Computed values

## Bi$_{2}$Sc$_{3}$ZrLa$_{4}$Sb$_{2}$ in #5
DFT (r2SCAN) results
mean separation ⟨d⟩ between scandium and its 12 closest neighbors: 3.350 Å
mean separation ⟨d⟩ between zirconium and its 12 closest neighbors: 3.349 Å